| crystal | space group | functional | temperature above which the structure is dynamically stable by SCPH with a machine-learning potential corrected to r2SCAN [K] | lattice anharmonicity σ at 300 K (SCPH with an r²SCAN-corrected force field, zero-point effects omitted) | SCPH static frequency of the lowest cell-doubling phonon at 300 K with an r2SCAN-corrected MLIP [cm^-1] | static frequency of the lowest-lying zone-centre optic mode at 300 K by SCPH with an interatomic potential corrected to the r2SCAN level [cm^-1] | SCPH lowest static phonon frequency of the superlattice at 300 K with an interatomic potential corrected to the r2SCAN level [cm^-1] | vibrational entropy at 300 K by SCPH in a potential corrected to r2SCAN [J/(mol K)] |
|---|---|---|---|---|---|---|---|---|
| Sr3Sc2O6 | I4/mmm | self-consistent phonons (a learned potential corrected by r²SCAN, on DFT's structure as the potential relaxed it when warm) | 200 | 0.24 | 27 | 76 | 27 | 265 |